DFT results

When Hf₄In₃C₂Cl₂ (No. 164) (wavelength: 633, thickness: 10) is calculated with r2SCAN+rVV10, the lowest principal plasma energy is 0.30 eV, the reflectance at 633 nm is 52 %, the localised surface plasmon Q factor (−ε1/ε2) for 633 nm light is 0.00, the lightness L* is 81, the a* (redness/greenness) is -4 and the b* is -6.

When Pb₄SeBr₆ (No. 8) is calculated with DFT (r2SCAN), the E_form is -0.97 eV per atom.

We ran r2SCAN, of the electrons alone, at long wavelengths on K₂AuSb (No. 63) and found that its double refraction is 0.737 and its refraction index is 2.644.

When Ag₃In₃N₂Bi₂ (No. 99) is calculated with PET-OMat-S (machine-learned potential), the lowest Γ-point phonon frequency excluding acoustic modes (imaginary reported as negative) is 16.35 cm^-1.

When TlMgPS₄ (No. 23) (gap: HSE06, wavelength: 589, thickness: 500) is calculated with r2SCAN+rVV10 with independent particles and HSE06's gap, at long wavelengths, the n(0) (IPA) is 2.22 and the Δn(ω→0) in the IPA is 0.037.

We ran hybrid DFT (HSE06) on Cu₂HfN₂ (No. 164) and found that its E_form is -0.48 eV per atom.

We ran r2SCAN+U on Sr₂Mn₂O₅ (No. 63) and found that its crystallographic density Dx is 5.03 g/cm^3 and its E_compound − E_competing phases is 119 meV per atom.

We ran DD-RSH-CAM with spin-orbit coupling on wurtzite MgTe (P63mc) and found that its offset of the lowest direct gap above the band gap calculated with DD-RSH-CAM is 0.00 eV.

We ran DFT (r2SCAN) on half-Heusler FeZrTe and found that its crystallographic density Dx is 8.21 g/cm^3, its E_compound − E_competing phases is 250 meV per atom and its cohesive energy (E_coh) is 4.65 eV per atom.

When Cd₃Fe(SO₄)₄ (No. 6) (element: Fe) is calculated with DFT (r2SCAN), the site-to-site spread in ⁵⁷Fe isomer shift (δ_max − δ_min) is 0.00 mm/s and the ⁵⁷Fe Mössbauer quadrupole splitting ΔEQ is 3.21 mm/s.

When ScAu₂ (No. 139) is calculated with DFT (r2SCAN), the net magnetization is 0.00 μB per atom.

We ran DFT (PBEsol) on YScP₂O₈ (No. 119) and found that its longitudinal sound velocity vl (polycrystalline) is 7.870 km s⁻¹, its aggregate shear-wave velocity VS is 4.217 km s⁻¹ and its Debye temperature from elastic constants is 626.9 K.

When GdIrSn (No. 189) is calculated with DFT (PBE), the elastic shear modulus is 34 GPa and the Young's modulus E is 92 GPa.

When Hf₂Si (No. 140) (with the lattice vectors of Hf₂Ga) is calculated with DFT (PBEsol), the average distance from each atom to its closest neighbor is 2.751 angstrom and the mean distance between the silicon site and the 10 closest atoms is 2.777 angstrom.

We ran DFT (PBE) on HfZrC₂ (No. 123) and found that its E_form is -0.97 eV per atom.

We ran r2SCAN+U on Co₁₇VO₂₄ (No. 164) and found that its E_form is -1.38 eV per atom.

We ran PET-MAD-S 1.6 (machine-learned potential) on PbZnSe2 (P-4m2) (on the lattice of CdZnSe2) (remark: without LO-TO splitting) and found that its highest-frequency Γ mode without LO–TO splitting is 255 cm^-1.

When Rb₂PdI₂Br₄ (No. 139) is calculated with r2SCAN+rVV10, the net magnetization is 0.00 μB per atom.

We ran hybrid DFT (HSE06) on LiSb3O4Cl2 (Amm2) and found that its calculated Eg is 2.91 eV.

When Na₂PtO₃ (No. 12) is calculated with DFT (r2SCAN), the crystallographic density Dx is 7.16 g/cm^3, the E_compound − E_competing phases is 6 meV per atom and the cohesive energy (E_coh) is 4.06 eV per atom.

Measurements on unstrained ZnO (zincite, P63mc) find a density of 5.6 g/cm³. When ZnO (No. 216) (ε_[001] = +2%, uniaxial) is calculated with DFT (PBEsol), the crystallographic density Dx is 5.723 g/cm^3, the average distance from each atom to its closest neighbor is 1.972 angstrom, the distance from zinc to the closest atom in its first coordination shell is 1.972 angstrom, the maximum first-shell bond length around zinc is 1.972 angstrom and the mean strain normal to the load axis is -0.872 %.

We ran DFT (PBEsol) on In₃GaAs₄ (No. 115) (remark: without LO-TO splitting) and found that its highest-frequency Γ mode without LO–TO splitting is 240 cm^-1.

When Ag₂ZnSiS₄ (No. 7) is calculated with DFT (r2SCAN), the E_form is -0.61 eV per atom.

When GeSiHI (P3m1) is calculated with hybrid DFT (HSE06), the calculated minimum direct band gap is 1.59 eV.